Computed values

We ran HSE06 on SrZn2GaSi (I4mm) (+2.4% uniaxial strain along [100]) and found that its lowest q = 0 optical phonon frequency ν_opt (minus sign if imaginary) is 80.19 cm⁻¹.